{"compound": "BaSrCaFeO6", "space_group": "P4/nmm", "method": "r2SCAN", "unit cell volume (Z = 2) [Å³]": 269.0, "volume per atom [Å³]": 13.45}
{"compound": "hexagonal YPdAl", "method": "r2SCAN+rVV10", "unit cell volume (9 atoms) [Å³]": 177.7}
{"compound": "lanthanum tantalum oxide La3TaO7", "space_group": "#20", "method": "LDA", "remark": "doubtful", "unit cell volume (Z = 4) [Å³]": 640.7, "volume per atom [Å³]": 14.56}
{"compound": "Zn5S3Se2", "space_group": "Cm", "method": "PET-OMat-S (machine-learned potential)", "unit cell volume [Å³]": 430.1, "number of formula units Z": 2}
{"compound": "titanium niobium zinc carbide Ti2NbZnC", "space_group": "#123", "method": "PBE", "unit cell volume [Å³]": 74.20, "number of formula units Z": 1}
{"compound": "LaCu2AsP", "space_group": "#107", "method": "r2SCAN", "unit cell volume (Z = 2) [Å³]": 178.8}
{"compound": "Si2H6Cl", "space_group": "#1", "method": "r2SCAN+D4", "unit cell volume [Å³]": 271.6, "number of formula units Z": 2}
{"compound": "SrAg2SiS4", "space_group": "#121", "method": "r2SCAN+rVV10", "unit cell volume (Z = 2) [Å³]": 344.6, "volume per atom [Å³]": 21.54}
{"compound": "In3Al3N5P", "space_group": "P3m1", "method": "PBE", "unit cell volume [Å³]": 173.5, "number of atoms in the cell": 12}
{"compound": "Ni2Zn3Sn", "space_group": "Fd-3m", "method": "r2SCAN+rVV10", "unit cell volume (96 atoms) [Å³]": 1374}
{"compound": "SrF2 (strontium difluoride)", "space_group": "#62", "method": "PBEsol", "unit cell volume (Z = 4) [Å³]": 174.4}
{"compound": "La-Ir-Pt-Zn compound La2Ir2Pt4Zn", "space_group": "#12", "method": "r2SCAN", "unit cell volume [Å³]": 337.9, "number of formula units Z": 2}
{"compound": "tantalum niobium nitride TaNb2N3", "space_group": "#189", "method": "PET-OMAD-S (machine-learned potential)", "unit cell volume (Z = 2) [Å³]": 125.3}
{"compound": "Lu-Al compound LuAl", "space_group": "#63", "method": "r2SCAN+rVV10", "unit cell volume (Z = 4) [Å³]": 176.9}
{"compound": "Cu2FeGeSe4", "space_group": "#31", "method": "PBEsol", "remark": "not the ground state", "unit cell volume [Å³]": 337.7, "number of formula units Z": 2, "volume per atom [Å³]": 21.10}
{"compound": "Ga-Al compound Ga3Al7", "space_group": "#119", "method": "r2SCAN", "unit cell volume (20 atoms) [Å³]": 330.0, "volume per atom [Å³]": 16.50}